Computed values

compound; symmetry; theory; result
monoclinic LiBaRu2O8; C2/m; DFT (r2SCAN); unit cell volume (Z = 2) 373.2 Å³
trigonal MgZn2O3; P31m; hybrid DFT (HSE06); unit cell volume (Z = 2) 142.8 Å³
orthorhombic K3(O2)2Cl; Immm; DFT (r2SCAN); "unit cell volume 337.6 Å³; number of formula units Z 2"
tetragonal Cr5B; I-4m2; DFT (r2SCAN); "unit cell volume (Z = 24) 1629 Å³; volume per atom 11.31 Å³"
rhombohedral Ba3NiCmO6; R-3c; DFT (r2SCAN); unit cell volume (hexagonal axes, 66 atoms) 1065 Å³
orthorhombic Hf2Al; Cmcm; MS-PBEl; unit cell volume (Z = 4) 237.5 Å³
tetragonal SrAu4ZnIn; I-4m2; HISS; unit cell volume (Z = 2) 284.0 Å³
Ca3Fe4P4; I-43m; DFT (r2SCAN); "unit cell volume 365.2 Å³; number of formula units Z 2"